Computed values

At the GGA-PBEsol level, Ca2SnVO6 [P4/mmm] (remark: doubtful; another spin order may be lower) shows a total spin moment of 0.72 μB/formula unit.
At the r2SCAN meta-GGA level, Ce4B2N5 [C2/m] shows a magnetic moment of 0.00 μB/formula unit.
According to r2SCAN meta-GGA, Ni8Cu3 [C2/m] (remark: another spin order may be lower) has a magnetic moment per formula unit of 4.74 μB.
At the r²SCAN+rVV10 level, CsCl-type calcium monotelluride shows a net moment per formula unit of 0.00 μB.
At the HSE06 hybrid DFT level, Li16BeFe8B7O32 [C2] (remark: the magnetic order is undecided) shows a net magnetic moment of 1.00 μB per formula unit.
At the HSE06 hybrid DFT level, scandium oxide fluoride (ScOF) [Pbcm] shows a net moment of 0.00 μB/formula unit.
At the r2SCAN meta-GGA level, Y2PtSi2 [P63/mmc] shows a magnetic moment per formula unit of 0.41 μB.
According to r2SCAN meta-GGA, NdHfAl2 [P-3m1] (remark: 4f moments left out; the magnetic order is undecided) has a magnetic moment of 0.17 μB per formula unit.
According to r2SCAN meta-GGA, Ra3Bi4O12 [Im-3m] has a net magnetic moment per formula unit of 0.00 μB.
According to r2SCAN meta-GGA, Li4MnOBr4 [P3m1] has a net magnetic moment per formula unit of 0.00 μB.
At the HSE06 hybrid DFT level, HfZr2VN4 [P2/m] (remark: another spin order may be lower) shows a total spin moment per formula unit of 1.70 μB.
At the HSE06 hybrid DFT level, Ca4FeNi2C5 [C2/m] (remark: not the ground state; doubtful: the cell isn't fully relaxed) shows a net magnetic moment per formula unit of 2.79 μB.
At the r²SCAN+rVV10 level, CsRbTe [P-62m] shows a total magnetic moment of 0.00 μB per formula unit.
At the r²SCAN+D4 level, lithium hexachlorohafnate (Li2HfCl6) [R-3] shows a magnetic moment of 0.00 μB/formula unit.
According to BLYP, CoNi4 [I4/m] has a net moment per formula unit of 4.01 μB.
According to GGA-PBEsol, BaPdBiSb [Cmcm] has a magnetic moment of 0.00 μB per formula unit.
At the GGA-PBEsol level, manganese monogermanide (MnGe) [P6/mmm] shows a magnetic moment per formula unit of 1.80 μB.
At the DFT-LDA level, Al2MnCu [P4/mmm] (remark: other calculations of this phase find no net moment) shows a total spin moment of 2.21 μB/formula unit.
According to GGA-PBEsol, Co3Ga [I4/mmm] has a total spin moment per formula unit of 3.73 μB.
At the r²SCAN+U level, CsLiUCl5 [C2/c] shows a magnetic moment of 3.00 μB/formula unit.
According to r2SCAN meta-GGA, Hf3MnAl3Si2 [P-62m] has a magnetic moment of 0.00 μB per formula unit.
According to r²SCAN+rVV10, NaGeSbO5 [C2/c] has a net moment of 0.00 μB per formula unit.
According to r2SCAN meta-GGA, RbCoMnSe3 [P21/m] has a magnetic moment per formula unit of 0.00 μB.
At the r2SCAN meta-GGA level, CoTeO3F [P21/c] shows a total spin moment per formula unit of 0.00 μB.
According to GGA-PBE, Cs2MnP2 [Ibam] has a total spin moment of 0.39 μB per formula unit.
According to r²SCANh, Ca2DyTaO6 [P21/c] (remark: 4f moments left out) has a magnetic moment of 0.00 μB/formula unit.
At the r2SCAN meta-GGA level, La2Co2Al [Cmmm] shows a magnetic moment of 0.00 μB/formula unit.
At the r2SCAN meta-GGA level, CsRbLi2Si4 [Imma] shows a magnetic moment of 0.00 μB/formula unit.
According to GGA-PBE, rubidium nickel trichloride (RbNiCl3) [P63/mmc] has a total magnetic moment per formula unit of 0.00 μB.
According to r²SCAN+rVV10, K2BaSnTe4 [I-42m] has a total spin moment per formula unit of 0.00 μB.
At the r²SCAN+rVV10 level, potassium lanthanum sulfide (KLaS2) [R-3m] shows a total magnetic moment of 0.00 μB per formula unit.
According to r2SCAN meta-GGA, Fe3ZrF13 [R-3m] has a magnetic moment of 0.00 μB per formula unit.